Formula, Symmetry, Theory, First-neighbor distance r(Bi–Te) [angstrom], First-neighbor distance r(Rb–Te) [angstrom]
Rb₂BiTe₂, Cmc2₁, r2SCAN+rVV10, 3.11, 3.56